DFT results

We ran r2SCAN on ScNiAl5 (P4/mmm) (remark: metallic, and in good metals electrons carry most of the heat) and found that its bulk over shear modulus is 1.38, its longitudinal sound speed is 7.69 km/s, its transverse sound speed is 4.67 km/s, its mean sound speed is 5.16 km/s, its Debye temperature is 609 K and its minimum lattice thermal conductivity is 1.5 W/(m K).

When an oxygen-site vacancy (V_O) in SrSc2(SeO3)4 (P-1) (site 2i at 0.15 0.65 0.9) is calculated with r2SCAN with HSE06 band edges (remark: further charges may be stable), the emission width at 300 K (electron capture at charge +1) is 0.68 eV.

We ran r2SCAN+rVV10 on BaZrSe3 (Pnma) and found that its hole mass (along b) is 0.64 m_e, its hole mass (along a) is 0.65 m_e and its hole mass (along c) is 0.70 m_e.

We ran rev-vdW-DF2 on Ag5H3F2 (C2/m) and found that its volume is 12.2 Å³/atom.